Simulation summary

Within PBEsol, Ba2Ag5BiSe5S (space group Cm) is found to have a hole eff. mass (directional harmonic avg.) of 0.814 m₀, an isotropic shear modulus μ (Hill approximation) of 18.72 GPa, a modulus of elasticity (Hill average) of 50.30 GPa, a frequency of the highest optical mode at Γ in the computed cell of 232.2 cm⁻¹, a mixing enthalpy with respect to C2/m Ba2Ag5BiS6 and C2/m Ba2Ag5BiSe6 of 3.643 meV atom⁻¹ and a Hill-averaged Poisson ratio of 0.344.